Simulation summary

Compound, Symmetry, Case, Theory, Remark, γ_surf [J m⁻²]
SrRhBi, Pnma, (1 0 1) surface, DFT (r2SCAN), -, 0.62
SrPt2SnAs, P2_1/m, "(0 1 0) surface, film thickness 6.7 Å", rMS-RPBEl, -, 0.73
antiperovskite Ni3InN, -, "(1 1 1) surface, spin-paired calculation", DFT (r2SCAN), -, 1.47
cassiterite (tin dioxide), -, "(1 0 1) surface, film thickness 5.3 Å", r²SCAN+SOC, doubtful: it includes the strain energy of another functional's geometry, 1.63
A15 Mo3Pt, Pm-3n, "(1 0 0) surface, top layer half a layer of Mo, then Mo2Pt", DFT (r2SCAN), -, 2.92
InAl3N4, I-42m, (111) surface, DFT (r2SCAN), may be polar, 2.78
Sc3Ni2AuSnSb2, P3m1, "(01-13) surface, no spin", DFT (r2SCAN), may be polar, 1.51
La6WO12, R-3, (0001) surface, DFT (r2SCAN), -, 0.70
Rb2PdCl3I, Amm2, "(1 1 0) surface, film thickness 6.2 Å", hybrid DFT (HSE06), -, 0.15
Mg2TlSn2As5, P1, (0 1 1) surface, r²SCAN+rVV10, may be polar, 0.78
PbSe3, P2_1/m, (1 0 2) surface, r²SCAN+rVV10, -, 0.25
Ir8Pt8BeSi7, F-43m, (311) surface, DFT (r2SCAN), -, 2.37